DFT results

Compound	Space group	Theory	Remark	Result
Cu12Al3Si	P4/mmm	r2SCAN	-	unit cell volume (Z = 1) 190.2 Å³; volume per atom 11.89 Å³
Sr4Sb2O	I4mm	vdW-DF2	-	unit cell volume 456.7 Å³; number of atoms in the cell 14
BiCuO2	R-3m	HSE06	-	unit cell volume (hexagonal axes, 12 atoms) 206.2 Å³
SrAgIn11	C2/m	r2SCAN	-	unit cell volume (26 atoms) 697.8 Å³
CoNi2As4	C2/m	r2SCAN	-	unit cell volume (14 atoms) 207.5 Å³; volume per atom 14.82 Å³
spinel CdFe2O4	-	r2SCAN+U	-	unit cell volume 665.8 Å³; number of atoms in the cell 56
C15 Laves phase CeMg2	-	r2SCAN	-	unit cell volume (24 atoms) 663.6 Å³; volume per atom 27.65 Å³
ordered Sc0.2In0.2Ga0.2Al0.4N	C222_1	r2SCAN	-	unit cell volume (40 atoms) 492.9 Å³
t-HfO2	-	r2SCAN	-	unit cell volume 66.54 Å³; number of formula units Z 2
GeSiO4	C222_1	SevenNet-l3i5 (machine-learned potential)	-	unit cell volume 369.4 Å³; number of formula units Z 4
CsAg2OCl	P4/mmm	MACE-MPA-0 (machine-learned potential)	doubtful: it relaxed to a cell whose proportions differ from the given one's by over 8%	unit cell volume 137.3 Å³; number of formula units Z 1; volume per atom 27.47 Å³
NaLiBa2Nb4O12	I4/mmm	PBEsol	doubtful: the cell may not be fully relaxed	unit cell volume 515.2 Å³; number of formula units Z 2; volume per atom 12.88 Å³
HgZnSeTe	R3m	PET-MAD-S 1.6 (machine-learned potential)	-	unit cell volume (hexagonal axes) 347.9 Å³; number of formula units Z 3; volume per atom 28.99 Å³
ordered Si0.5Sn0.5	Cm	r2SCAN+SOC	-	unit cell volume (12 atoms) 322.4 Å³
NbSi5C6	P3m1	GFN1-xTB (tight binding)	-	unit cell volume (Z = 1) 140.6 Å³
Ca3Bi2Ge3O12	Ia-3d	HSE06	-	unit cell volume 2195 Å³; number of atoms in the cell 160
marcasite-type RuAs2	Pnnm	vdW-DF-cx	-	unit cell volume 99.96 Å³; number of formula units Z 2; volume per atom 16.66 Å³
MnNiS4	C2/m	rev-vdW-DF2	-	unit cell volume (12 atoms) 192.7 Å³; volume per atom 16.06 Å³
Cd2Zn2Hg2S5Te	P1	PET-OMat-S (machine-learned potential)	-	unit cell volume (Z = 1) 308.8 Å³; volume per atom 25.73 Å³
MgB2C2	Pnnm	r2SCAN+D3(BJ)	-	unit cell volume 90.66 Å³; number of atoms in the cell 10
LaFeSi3	I4mm	PET-OMat-S (machine-learned potential)	-	unit cell volume 171.1 Å³; number of atoms in the cell 10; volume per atom 17.11 Å³
Hf2Nb2Al3	P6/mmm	mBEEF	-	unit cell volume (7 atoms) 122.4 Å³; volume per atom 17.48 Å³
MgScN	P4/nmm	r2SCAN	-	unit cell volume 89.76 Å³; number of atoms in the cell 6; volume per atom 14.96 Å³
Rb3TaS2Se2	Fmm2	AM05	-	unit cell volume 1127 Å³; number of atoms in the cell 32